Computed values

Calculations on Y2Ru2Ir3B4 (Fmmm) with r2SCAN meta-GGA yield a zz component of the Y electric-field-gradient tensor in its principal axis system of -7.62 ×10²¹ V/m², an EFG asymmetry (Y) of 0.84, a zz component of the Ru electric-field-gradient tensor in its principal axis system of 5.95 ×10²¹ V/m², an EFG asymmetry (Ru) of 0.58, a Ru NQCC (absolute value) of 66.2 MHz and a highest-frequency Ru NQR line of 18.8 MHz.
Calculations on cesium bromate (R3m, no. 160) with r2SCAN meta-GGA yield a zz component of the Cs electric-field-gradient tensor in its principal axis system of 2.74 ×10²¹ V/m², an EFG asymmetry (Cs) of 0.00, a Cs NQCC (absolute value) of 0.228 MHz, a highest-frequency Cs NQR line of 0.049 MHz, a zz component of the Br electric-field-gradient tensor in its principal axis system of -45.5 ×10²¹ V/m² and an EFG asymmetry (Br) of 0.00.
Calculations on Y4CoZn (C2/c, no. 15) with r2SCAN meta-GGA yield a zz component of the Co electric-field-gradient tensor in its principal axis system of 1.41 ×10²¹ V/m², an EFG asymmetry (Co) of 0.14, a Co NQCC (absolute value) of 14.4 MHz, a highest-frequency Co NQR line of 3.07 MHz, a zz component of the Zn electric-field-gradient tensor in its principal axis system of 3.33 ×10²¹ V/m² and an EFG asymmetry (Zn) of 0.78.
Calculations on NaSrCuS2 (P2/c, no. 13) with r2SCAN meta-GGA yield a zz component of the Na electric-field-gradient tensor in its principal axis system of 0.68 ×10²¹ V/m², an EFG asymmetry (Na) of 0.95, a Na NQCC (absolute value) of 1.72 MHz, a highest-frequency Na NQR line of 0.979 MHz, a zz component of the Sr electric-field-gradient tensor in its principal axis system of 2.01 ×10²¹ V/m² and an EFG asymmetry (Sr) of 0.01.